First-principles data

Crystal & Symmetry & Theory & Result \\
\hline
Na3GaF6 & P21/c & DFT (r2SCAN) & number of 4s electrons per gallium atom in filled states 0.4; occupied Ga 4s band center relative to the valence band maximum -4.30 eV; number of 4p electrons per gallium atom in filled states 0.6; occupied Ga 4p band center relative to the valence band maximum -2.46 eV; number of 2p electrons per fluorine atom in filled states 5.7; occupied F 2p band center relative to the valence band maximum -0.99 eV \\
NbVCo$_{2}$Ge$_{2}$ & Pm, no. 6 & DFT (r2SCAN) & number of 4d electrons per niobium atom in filled states 4.2; occupied Nb 4d band center relative to the valence band maximum -2.28 eV; number of 3d electrons per vanadium atom in filled states 3.9; occupied V 3d band center relative to the valence band maximum -1.51 eV; number of 3d electrons per cobalt atom in filled states 7.9; occupied Co 3d band center relative to the valence band maximum -1.76 eV \\
CaPt2GaGe & P4/nmm & DFT (r2SCAN) & number of 4s electrons per germanium atom in filled states 1.5; normalized first moment of the occupied Ge 4s projected density of states about E$_{F}$ -9.14 eV; number of 4p electrons per germanium atom in filled states 2.9; normalized first moment of the occupied Ge 4p projected density of states about E$_{F}$ -4.05 eV \\
MnGa$_{2}$TeSe$_{3}$ & P1, no. 1 & r2SCAN+rVV10 & number of 3d electrons per manganese atom in filled states 5.3; occupied Mn 3d band center relative to the valence band maximum -2.86 eV; number of 4s electrons per gallium atom in filled states 1.1; occupied Ga 4s band center relative to the valence band maximum -7.17 eV; number of 4p electrons per gallium atom in filled states 1.8; number of 5s electrons per tellurium atom in filled states 1.7 \\
La$_{3}$Ni$_{7}$Ga$_{4}$ & C2/m, no. 12 & DFT (r2SCAN) & number of 5d electrons per lanthanum atom in filled states 2.4; normalized first moment of the occupied La 5d projected density of states about E$_{F}$ -2.73 eV; number of 4f electrons per lanthanum atom in filled states 0.2; normalized first moment of the occupied La 4f projected density of states about E$_{F}$ -1.64 eV; number of 3d electrons per nickel atom in filled states 8.9; normalized first moment of the occupied Ni 3d projected density of states about E$_{F}$ -1.82 eV \\
SrBi$_{6}$V$_{4}$O$_{20}$ & P-1, no. 2 & DFT (r2SCAN) & number of 2p electrons per oxygen atom in filled states 4.9; occupied O 2p band center relative to the valence band maximum -2.38 eV \\
RbBaDyBr$_{6}$ & P-31c, no. 163 & r2SCAN+rVV10 & number of 4p electrons per rubidium atom in filled states 6.0; occupied Rb 4p band center relative to the valence band maximum -8.88 eV; number of 5p electrons per barium atom in filled states 6.0; occupied Ba 5p band center relative to the valence band maximum -11.05 eV; number of 5d electrons per dysprosium atom in filled states 1.7; number of 4p electrons per bromine atom in filled states 5.6 \\
Cs$_{2}$RbLaF$_{6}$ & P2$_{1}$/c, no. 14 & DFT (r2SCAN) & number of 5p electrons per cesium atom in filled states 5.9; occupied Cs 5p band center relative to the valence band maximum -4.69 eV; number of 4p electrons per rubidium atom in filled states 6.0; occupied Rb 4p band center relative to the valence band maximum -6.66 eV; number of 5d electrons per lanthanum atom in filled states 1.0; occupied La 5d band center relative to the valence band maximum -1.15 eV \\
CsCO$_{3}$ & P2$_{1}$/c, no. 14 & DFT (r2SCAN) & number of 5p electrons per cesium atom in filled states 6.0; occupied Cs 5p band center relative to the valence band maximum -5.92 eV; number of 2p electrons per carbon atom in filled states 1.4; occupied C 2p band center relative to the valence band maximum -5.31 eV; number of 2p electrons per oxygen atom in filled states 4.6; occupied O 2p band center relative to the valence band maximum -2.77 eV \\
Ti$_{5}$Al$_{2}$C$_{2}$N & R-3m, no. 166 & DFT (r2SCAN) & number of 2p electrons per nitrogen atom in filled states 4.1; normalized first moment of the occupied N 2p projected density of states about E$_{F}$ -5.58 eV \\
VI3 & C2/c & r2SCAN+U+rVV10 & number of 3d electrons per vanadium atom in filled states 3.6; occupied V 3d band center relative to the valence band maximum -1.89 eV; number of 5p electrons per iodine atom in filled states 5.3; occupied I 5p band center relative to the valence band maximum -2.02 eV \\
La$_{5}$CoAg$_{2}$ & Pbam, no. 55 & DFT (r2SCAN) & number of 4d electrons per silver atom in filled states 9.7; normalized first moment of the occupied Ag 4d projected density of states about E$_{F}$ -5.21 eV \\
Bi3SbTe6 & R-3m & r2SCAN+rVV10 & number of 5s electrons per tellurium atom in filled states 1.9; occupied Te 5s band center relative to the valence band maximum -10.96 eV; number of 5p electrons per tellurium atom in filled states 4.3; occupied Te 5p band center relative to the valence band maximum -2.46 eV \\
U2PuN3 & Immm, no. 71 & DFT (r2SCAN) & number of 6d electrons per uranium atom in filled states 2.0; normalized first moment of the occupied U 6d projected density of states about E$_{F}$ -2.98 eV; number of 5f electrons per uranium atom in filled states 2.7; normalized first moment of the occupied U 5f projected density of states about E$_{F}$ -0.95 eV; number of 6d electrons per plutonium atom in filled states 1.7; normalized first moment of the occupied Pu 6d projected density of states about E$_{F}$ -2.70 eV \\
MnAgZn & P4/nmm, no. 129 & DFT (r2SCAN) & number of 3d electrons per manganese atom in filled states 5.7; normalized first moment of the occupied Mn 3d projected density of states about E$_{F}$ -3.23 eV; number of 4d electrons per silver atom in filled states 9.9; normalized first moment of the occupied Ag 4d projected density of states about E$_{F}$ -5.02 eV; number of 3d electrons per zinc atom in filled states 10; normalized first moment of the occupied Zn 3d projected density of states about E$_{F}$ -7.61 eV \\
La$_{3}$CuIn$_{3}$ & C2/m, no. 12 & DFT (r2SCAN) & number of 5d electrons per lanthanum atom in filled states 2.0; normalized first moment of the occupied La 5d projected density of states about E$_{F}$ -1.56 eV; number of 4f electrons per lanthanum atom in filled states 0.1; normalized first moment of the occupied La 4f projected density of states about E$_{F}$ -0.95 eV; number of 3d electrons per copper atom in filled states 9.7; normalized first moment of the occupied Cu 3d projected density of states about E$_{F}$ -2.71 eV \\